First-principles data

When C3 Gd2 Re2 (#12) is calculated with r²SCAN, the gadolinium 5d occupation number per atom is 2.1, the gadolinium 4f occupation number per atom is 7.1, the band center ε_4f − EF of occupied Gd states is -4.60 eV, the rhenium 5d occupation number per atom is 5.6, the band center ε_5d − EF of occupied Re states is -3.58 eV and the carbon 2p occupation number per atom is 3.2.

When the β-Al0.75In0.5Ga0.75O3–β-AlInxGa1−xO3 (x = 0.5) heterointerface grown on β-Ga2O3(−201) is calculated with a dielectric-dependent hybrid with spin–orbit coupling (remark: this method failed a lab check: barrier for holes), the valence band offset ΔEv (positive if lower in β-AlIn0.5Ga0.5O3) is 0.067 eV.

When ScZr2InN (P4/mmm) is calculated with r²SCAN, the ε″ (interband, 3 eV) is 18 and the ε″ (interband, 5 eV) is 6.7.

We ran r²SCAN on Co6 Fe1 (#12) and found that its ρ is 8.76 g/cm³, its energy above the lowest-energy combination of other phases is 10 meV per atom, its atomisation energy per atom is 4.77 eV per atom and its total DOS at the Fermi energy is 0.86 per eV per atom.

We ran r²SCAN on Cr5 S8 (#12) and found that its volume per atom is 17 Å³/atom.

We ran r2SCAN shifted to the HSE06 gap on AgPbInF6 (P42nm) and found that its refractive index n (λ → ∞) is 1.61, its high-frequency dielectric constant ε∞ is 2.58, its optical constant n at 589 nm is 1.63, its static electronic birefringence is 0.031, its birefringence at a wavelength of 589 nm is 0.033 and its νd is 40.

We ran r2SCAN+rVV10 on Ag1 Bi2 Se4 Sn1 (#10) and found that its ε′(633 nm) is 13 and its imaginary relative permittivity (2nk) at 633 nm is 31.

We ran r²SCAN on Ti5Al2Sn (I4/mcm) and found that its Js is 0.18 T and its degree of spin polarisation at the Fermi energy is -1 %.

When Cd2 S1 Se1 (#122) is calculated with r2SCAN+rVV10, the shear modulus of elasticity is 15 GPa and the Young's modulus E is 42 GPa.

When a neutral S vacancy in AgCrTiS4 (I212121) (site 8d at 0.0 0.48 0.51, S-rich) is calculated with r²SCAN, the E_f (unrelaxed) is 3.46 eV and the change in total magnetic moment is 0.0 μ_B.

We ran HSE06 on As1 Ni1 P1 (#14) and found that its calculated bandgap is 0.0 eV.

When Sr3SSe2 (Immm) is calculated with r²SCAN, the average ε∞ is 4.554 and the static refractive index n(0) averaged over directions is 2.134.

We ran r²SCAN on the (01-1) surface of AgPtF6 (P-1) (ending in F over F and 2 F) and found that its local moment on the silver atoms nearest the surface is 0.39 μ_B.

We ran r2SCAN+U+rVV10 on CsMnCl3 (R-3m) (at 300 K) and found that its median mean free path of heat carriers is 9.3 nm, its median velocity of the phonons responsible for heat conduction is 1.7 km s⁻¹ and its τ_median of heat-conducting phonons is 5.3 ps.

We ran HSE06 with spin–orbit coupling on electrons as charge carriers in Ge1 O3 Sn1 (#14) and found that its peak thermoelectric power factor per relaxation time at room temperature is 3.3 ×10¹⁰ W/(m K² s), its peak thermoelectric power factor per relaxation time at 600 K is 9.3 ×10¹⁰ W/(m K² s) and its peak thermoelectric power factor per relaxation time at 900 K is 17 ×10¹⁰ W/(m K² s).

When the (110) surface of Rb2In3 (I4/mmm) (ending in half a plane of Rb over In, from the bulk band edges) is calculated with HSE06, the E_vac − E_VBM is 2.7 eV.

When Y8GeSb4Se3 (R-3m) is calculated with r2SCAN+rVV10, the ε′(633 nm) is 7.0 and the imaginary relative permittivity (2nk) at 633 nm is 8.6.

When C1 Ge1 Si8 (#160) is calculated with r²SCAN, the single-crystal elastic constant C33 is 238.9 GPa, the single-crystal elastic constant C44 is 64.18 GPa, the Poisson's ratio from the Hill-averaged bulk and shear moduli is 0.232, the empirically estimated Vickers hardness is 9.982 GPa, the polycrystalline P-wave velocity is 8.243 km s⁻¹ and the aggregate shear-wave velocity VS is 4.870 km s⁻¹.

We ran r²SCAN on Bi1 O4 Sc1(001) surface (#13) (terminated by half a plane of O, with half a plane of O and BiSc beneath) and found that its offset of occupied surface levels above the VB edge is 0.88 eV and its directionally averaged tensile surface stress is -1.5 N/m.

When F6 Sn2 V1 (#164) is calculated with r2SCAN+U, the Vzz(Sn) is -19.4 ×10²¹ V/m², the asymmetry parameter of the electric field gradient at Sn is 0.00, the Vzz(V) is 0.66 ×10²¹ V/m², the asymmetry parameter of the electric field gradient at V is 0.00, the V quadrupolar coupling constant CQ (absolute value) is 0.834 MHz and the highest nuclear quadrupole resonance frequency of vanadium is 0.179 MHz.

When quartz-type BPO4 is calculated with r²SCAN, the constant-volume specific heat capacity at 298 K is 0.742 J/(g K).

We ran r2SCAN+rVV10 on amorphous germanium-selenium-sulfur (6 at.% Ge, 37 at.% Se and 57 at.% S) (remark: a learned potential made the glass) and found that its mass density is 2.968 g/cm³, its elastic modulus is 10.045 GPa, its mean coordination number ⟨r⟩ is 2.120, its average distance between bonded atoms is 2.204 Å and its formation energy E_f is 0.041 eV per atom.

We ran r²SCAN on Cl2 F4 Na2 Tc1 (#12) and found that its absolute difference between majority- and minority-spin VBM energies is 0.86 eV and its spin splitting between the conduction band edges is 0.58 eV.

We ran r2SCAN+rVV10 on Sr3LaP3 (P213) and found that its shear modulus of elasticity is 29.5 GPa, its Young's modulus E is 73.5 GPa, its Poisson ratio is 0.24, its ρ is 4.25 g/cm³, its K is 48.0 GPa and its universal anisotropy index A^U is 0.34.